When the (110) facet of cubic B1 Co6 Ti2 [No. 225] (terminated by 2 Co, with Ti2Co2B beneath) is calculated with r2SCAN meta-GGA, the μ_loc (topmost Co atoms) is 1.73 Bohr magnetons and the μ_loc (topmost Ti atoms) is 0.66 Bohr magnetons. We ran r2SCAN meta-GGA on the (11-1) surface of V5S8 [C2/m] (ending in S over S and V) and found that its μ_loc (topmost V atoms) is 1.19 Bohr magnetons. When the (1-10) surface of FeVO4·H2O [P-1] (ending in H (out of H2O) over OH (out of H2O) and O) is calculated with r2SCAN+U, the μ_loc (topmost Fe atoms) is 3.87 Bohr magnetons. We ran r2SCAN+U on the (100) surface of CuNiFe4O8 [C2/m] (ending in half a plane of Fe2O2 over O) and found that its μ_loc (topmost Fe atoms) is 3.47 Bohr magnetons, its μ_loc (topmost Cu atoms) is 0.63 Bohr magnetons and its μ_loc (topmost Ni atoms) is 1.66 Bohr magnetons. We ran r2SCAN+U on the (011) facet of orthorhombic O5 Sb2 V1 [No. 62] (O-terminated, with Sb, O and VO beneath) and found that its μ_loc (topmost V atoms) is 0.69 Bohr magnetons. We ran r2SCAN+rVV10 on the (10-10) facet of hexagonal Fe1 Sb2 Tb6 [No. 189] (Tb-terminated, with Sb beneath) (remark: 4f moments left out) and found that its μ_loc (topmost Fe atoms) is 2.57 Bohr magnetons. When the (100) facet of cubic Cu7 O12 Y1 [No. 204] (terminated by half a layer of Cu, with 2 O beneath) is calculated with r2SCAN meta-GGA, the μ_loc (topmost Cu atoms) is 0.23 Bohr magnetons. We ran r2SCAN meta-GGA on the (110) surface of NiPt8 [I4/mmm] (ending in 3 Pt over NiPt2) and found that its μ_loc (topmost Ni atoms) is 1.25 Bohr magnetons. When the (11-1) facet of clinopyroxene NaMnGe2O6 (NaO-terminated, with Ge beneath) is calculated with r2SCAN+U, the μ_loc (topmost Mn atoms) is 3.28 Bohr magnetons. When the (100) facet of orthorhombic In6 Sc5 Zr1 [No. 71] (In6 Sc5 Zr1-terminated, with In6 Sc5 Zr1 beneath) is calculated with r2SCAN meta-GGA, the μ_loc (topmost Sc atoms) is 0.12 Bohr magnetons and the μ_loc (topmost Zr atoms) is 0.67 Bohr magnetons. When the (10-10) surface of BaMn2F6 [P-31m] (ending in 2 F over Mn) is calculated with r2SCAN+U, the μ_loc (topmost Mn atoms) is 3.96 Bohr magnetons. We ran r2SCAN meta-GGA on the (001) facet of monoclinic vanadium tetraphosphide (VP4) [No. 15] (terminated by 2 P, with V beneath) and found that its μ_loc (topmost V atoms) is 1.54 Bohr magnetons. We ran r2SCAN meta-GGA on the (10-10) facet of hexagonal As1 Au1 Eu1 [No. 194] (AuAs-terminated, with 2 Eu beneath) and found that its μ_loc (topmost Eu atoms) is 6.77 Bohr magnetons.